Calculated properties

Formula & Space group & Method & Result \\
\hline
Ba$_2$PtH$_6$ (barium platinum hydride) & Cmce & DFT (r2SCAN) & electron mass (along c) 0.31 m_e; electron mass (along b) 0.50 m_e; electron mass (along a) 0.85 m_e \\
LaYO2Br2 & P4mm & r2SCAN+rVV10 & electron mass (in the ab plane) 0.69 m_e; electron mass (along c) 5.5 m_e \\